r²SCAN with HSE06 band edges predicts that Li substituting for Mg in orthorhombic Mg2 Se4 Si1 [Pnma] (4c (0.23, 0.25, 0.49)) (remark: further charges may be stable) has an emission linewidth at room temperature for electron capture by the 0 charge state of 0.40 eV. r2SCAN meta-GGA predicts that tetragonal Mg1 Ti2 V1 [P4/mmm] has a volume scaling exponent of the magnetic moment of 1.45 and a K of 81.7 GPa. r²SCAN+D3(BJ) predicts that trigonal S5 Te3 V4 [P3m1] has a volume of 20.6 Å³/atom. r2SCAN meta-GGA gives tetragonal Co1 Mo2 Ti3 [P4/mmm] a lattice parameter along the a axis of 3.099 Å and a lattice parameter c of 9.325 Å. SCAN predicts that Mg2CoZn3 [R-3m] has a density of electronic states g(E) within roughly 0.4 eV on either side of the Fermi level of 0.445 states/eV per atom. r2SCAN meta-GGA predicts that the 99Ru Mössbauer spectrum of monoclinic Ru2 Y3 Zn4 [C2/m] has a δIS (Ru, rel. to Ru metal) of -0.27 mm/s, a ruthenium nuclear quadrupole coupling e²Qq of 0.51 mm/s, a Ru-site Vzz of 6.55 ×10²¹ V/m² and a Ru-site field-gradient asymmetry parameter of 0.09. r²SCAN+U gives monoclinic O5 V1 Y2 [C2/c] a highest lattice vibrational frequency of 867 1/cm, a highest Γ-point LO phonon wavenumber of 859 1/cm, a first moment of the normalized phonon density of states of 344 1/cm, a Debye temp. (from avg. phonon frequency) of 660 K, a widest gap in the phonon density of states of 26 1/cm and an E_ZPE of 64.0 meV per atom. r2SCAN meta-GGA predicts that monoclinic Ge1 Rh4 Sn3 [Pm] has a density of electronic states at εF of 0.39 per eV per atom. r²SCAN+SOC gives holes in orthorhombic Al4 As2 O9 [Pbam] a Seebeck coefficient S at room temperature and doping concentration 1e+18 cm⁻³ of 739 μV/K, a Seebeck coefficient S at room temperature and doping concentration 1e+19 cm⁻³ of 540 μV/K, a Seebeck coefficient S at room temperature and doping concentration 1e+20 cm⁻³ of 343 μV/K and a Seebeck coefficient S at room temperature and doping concentration 1e+21 cm⁻³ of 155 μV/K. r²SCAN shifted to the HSE06 gap predicts that monoclinic Mg1 O6 Pr2 Pt1 [P2_1/c] has a refractive index n for 589 nm light polarised at 52° to the c axis of 2.19, a b-axis refractive index at 589 nm of 2.23 and a real part of the refractive index at 589 nm with the electric field 17° off the a axis of 2.23. r2SCAN meta-GGA predicts that Cu3Ga4 [C2/m] has a wavelength at the reflectance minimum of 650 nm and a dip reflectivity R_dip of 69 %. r2SCAN meta-GGA gives CoCuGa2 [P4/mmm] (remark: metallic, and in good metals electrons carry most of the heat) a Pugh ratio (K/G) of 2.74, a longitudinal sound velocity vL of 5.04 km/s, a transverse sound velocity of 2.50 km/s, a mean sound speed of 2.80 km/s, a Debye temperature TD of 360 K and a glass limit of κ_lat of 1.0 W/m-K. HSE06 hybrid DFT predicts that monoclinic Ag1 Bi1 O2 [C2/m] has a computed direct gap Eg^dir of 3.25 eV, a bandgap calculated with spin–orbit coupling (SOC) of 2.35 eV and a computed direct gap Eg,dir with spin-orbit coupling included of 3.11 eV. r²SCAN+U predicts that monoclinic Ba2 Ca1 Cu1 F14 Mn2 [C2/c] has a root mean square displacement (RMSD) of F along the crystallographic a axis at 298 K of 0.119 Å, an rms vibrational amplitude of F in the b direction at 298 K of 0.117 Å and a square root of the c-axis mean-square displacement (MSD) of F at 298 K of 0.122 Å. AM05 predicts that monoclinic Au1 Lu1 S1 Se1 [C2/m] has a hole conductivity effective mass (directional harmonic mean) of 0.306 m_e. DFT (PBEsol) predicts that rhombohedral Ba3 Lu4 O9 [R32] (applied [11-20]–[1-100] shear of +1.8%) (remark: without LO-TO splitting) has a highest-frequency Γ mode without LO–TO splitting of 677 1/cm. HSE06 hybrid DFT gives a neutral P-site vacancy (8-fold site) in tetragonal P2 Pa1 [P4/nmm] (P-rich limit, 24-atom supercell) (remark: doubtful: it includes the strain energy of another functional's geometry) an E_form of 1.70 eV. r²SCAN+rVV10 shifted to the HSE06 gap gives monoclinic Ce2 Rb1 S8 Sb1 [Cm] a n(589 nm, E ⊥ ab) of 2.90, a refractive index at 589 nm for light polarized along a of 3.53 and a b-axis refractive index at 589 nm of 3.76. r2SCAN meta-GGA gives tetragonal In1 Ti2 V2 [I4/mmm] a crystallographic density Dx of 6.19 g/cm3. r²SCAN with HSE06 band edges gives interstitial H in chalcopyrite CuInSe2 [I-42d] (in the growth that favours it most) a defect formation energy of the +1 charge state for EF at the valence band edge of 1.09 eV, a defect formation energy of the 0 charge state for EF at the valence band edge of 1.84 eV and a defect formation energy of the -1 charge state for EF at the valence band edge of 2.81 eV. r2SCAN meta-GGA gives tetragonal Fe1 Ni1 Rh2 [I-4m2] a 3d-projected electron count per Fe site in the occupied bands of 6.5, a normalized first moment of the occupied Fe 3d projected density of states about EF of -3.33 eV, a 3d-projected electron count per Ni site in the occupied bands of 8.7, a normalized first moment of the occupied Ni 3d projected density of states about EF of -1.97 eV, a 4d-projected electron count per Rh site in the occupied bands of 8.3 and a normalized first moment of the occupied Rh 4d projected density of states about EF of -2.85 eV. r²SCAN+rVV10 predicts that CsSnIBr2 [P4/mmm] has a 5p-projected electron count per Cs site in the occupied bands of 6.0, a centroid of the occupied Cs 5p PDOS (E_VBM = 0) of -9.69 eV, a 5s-projected electron count per Sn site in the occupied bands of 1.9, a centroid of the occupied Sn 5s PDOS (E_VBM = 0) of -6.71 eV, a 5p-projected electron count per Sn site in the occupied bands of 1.6 and a 5p-projected electron count per I site in the occupied bands of 5.4. r²SCAN+rVV10 gives monoclinic S1 Se1 Sn2 [P2_1/m] a C44 of 21.8 GPa, a C55 of 22.4 GPa, a C66 of 36.8 GPa, a C15 of 1.6 GPa, a C25 of 0.7 GPa and a C35 of 0.8 GPa. r²SCAN+rVV10 gives orthorhombic Bi2 Ir1 O7 [Cmmm] (remark: the magnetic order is undecided) a magnetization M of 0.14 μB/atom. HSE06+SOC gives Li2CuAs [P63/mmc] an intrinsic Seebeck coefficient along the a axis at room temperature of 43 μV/K, an intrinsic Seebeck coefficient along the a axis at 600 K of 64 μV/K, an intrinsic Seebeck coefficient along the a axis at 900 K of 72 μV/K, an undoped thermopower at room temperature with ∇T along c of -28 μV/K, an undoped thermopower at 600 K with ∇T along c of -54 μV/K and an undoped thermopower at 900 K with ∇T along c of -75 μV/K. r2SCAN meta-GGA predicts that tetragonal Ca2 Cu1 Ni3 Sb4 [P-4m2] has an energy width ΔE of the hyperbolic window of 0.00 eV and an average interband ε₂ between 800 and 2500 nm of 27. r2SCAN meta-GGA predicts that tetragonal Al1 Ru5 Si2 Y2 [P4/mbm] has a Fermi-level DOS projected onto Y 4d orbitals (per eV per Y atom) of 0.26, a Fermi-level DOS projected onto Ru 4d orbitals (per eV per Ru atom) of 0.83, a Fermi-level DOS projected onto Al 3p orbitals (per eV per Al atom) of 0.21 and a Fermi-level DOS projected onto Si 3p orbitals (per eV per Si atom) of 0.13. r²SCAN+rVV10 gives Ag(NO3)2 [C2/c] an elastic shear modulus of 7.0 GPa, a modulus of elasticity of 19.2 GPa, a lateral contraction ratio ν of 0.38, a crystallographic density Dx of 3.16 g/cm3, a K of 14.9 GPa and a universal elastic anisotropy index of 15. HSE06 hybrid DFT predicts that orthorhombic Ge1 O4 Ti1 [Cmmm] (temperature: 300) has a κL along c at room temperature (HSE06, phonon BTE) of 26.87 W/m-K. r²SCAN, from the optical spectrum gives tetragonal Al1 N8 Ti7 [P4/mmm] a conduction-electron plasma energy of 6.12 eV. r2SCAN meta-GGA predicts that trigonal Eu1 O6 Sn1 Te1 [P312] (T/K = 600) has a median mean free path of heat-carrying phonons of 14 nm, a median group velocity vg of the heat carriers of 2.6 km/s and a median phonon lifetime (heat-carrying modes) of 5.8 ps. r2SCAN meta-GGA gives orthorhombic K1 O4 Sr1 V1 [P2_12_12_1] an energy separation between the two highest valence bands of 0.00 eV.